First-principles data

When a V<sub>Sr</sub><sup>0</sup> center (10-fold site) in Sr<sub>4</sub>Au<sub>2</sub>N [I4/mmm, No. 139] (35-atom cell) is calculated with r2SCAN, the density of states N(E) averaged over approximately E<sub>F</sub> ± 0.4 eV is 0.476 states/eV per atom.
When Ru<sub>4</sub>FeAl<sub>3</sub> [P4/mmm, No. 123] is calculated with PBEsol, the density of states N(E) averaged over approximately E<sub>F</sub> ± 0.4 eV is 0.653 states/eV per atom and the largest on-site spin moment is 2.442 Bohr magnetons.
We ran r2SCAN on Al substituting for Ge (site 1 of 3) in La2Ni3RhGe4 [C222] (1 in 12) and found that its density of states N(E) averaged over approximately E<sub>F</sub> ± 0.4 eV is 0.584 states/eV per atom.
We ran r²SCAN+SOC on a V<sub>In</sub><sup>0</sup> center (next to 3 As and 1 Sb) in In<sub>4</sub>NAs<sub>2</sub>Sb [R3m, No. 160] (32-atom cell) and found that its density of states N(E) averaged over approximately E<sub>F</sub> ± 0.4 eV is 0.278 states/eV per atom.
We ran r2SCAN on Ca<sub>3</sub>BiO<sub>6</sub> [R-3, No. 148] and found that its density of states N(E) averaged over approximately E<sub>F</sub> ± 0.4 eV is 0.999 states/eV per atom.
When a Ge<sub>Si</sub> center (next to 3 Hf and 6 Pt) in ScHfPt<sub>4</sub>Si<sub>2</sub> [Amm2, No. 38] (12.5% Ge) is calculated with r²SCAN+SOC, the density of states N(E) averaged over approximately E<sub>F</sub> ± 0.4 eV is 0.301 states/eV per atom.
When a V<sub>Au</sub><sup>0</sup> center in TiAu<sub>4</sub>Zn<sub>3</sub> [P4/mmm, No. 123] (32-atom cell) is calculated with N12, the density of states N(E) averaged over approximately E<sub>F</sub> ± 0.4 eV is 0.554 states/eV per atom.
When hexagonal V<sub>5</sub>Si<sub>3</sub> is calculated with r2SCAN, the density of states N(E) averaged over approximately E<sub>F</sub> ± 0.4 eV is 0.698 states/eV per atom, the DOS spin polarization near E<sub>F</sub> is 8.56 % and the largest on-site spin moment is 0.772 Bohr magnetons.
We ran HSE06 on a V<sub>Sn</sub><sup>0</sup> center (site 2 of 2) in SnSi<sub>3</sub> [P3m1, No. 156] (32-atom cell) (remark: doubtful: a label or description may not fit the structure that was computed) and found that its density of states N(E) averaged over approximately E<sub>F</sub> ± 0.4 eV is 0.095 states/eV per atom.
We ran r²SCAN+rVV10+SOC on a N<sub>i</sub><sup>0</sup> center in YAg<sub>2</sub>Si<sub>2</sub> [I4/mmm, No. 139] (25-atom cell) and found that its density of states N(E) averaged over approximately E<sub>F</sub> ± 0.4 eV is 0.224 states/eV per atom.
We ran PBEsol on TaNbPd<sub>2</sub> [P4/mmm, No. 123] and found that its density of states N(E) averaged over approximately E<sub>F</sub> ± 0.4 eV is 0.720 states/eV per atom, its Γ-point frequency of the computational cell's topmost phonon branch is 231.8 cm^-1 and its energy relative to the composition-weighted average of NbPd and TaPd in their P4/mmm forms is -3.468 meV atom⁻¹.
We ran r²SCAN+D3(BJ) on SrCaAgMg [Pm, No. 6] (1 + 1 superlattice) and found that its density of states N(E) averaged over approximately E<sub>F</sub> ± 0.4 eV is 0.717 states/eV per atom.